DFT (r2SCAN) gives ScMg5Ga6 (Immm) a D(EF) of 0.34 per eV per atom.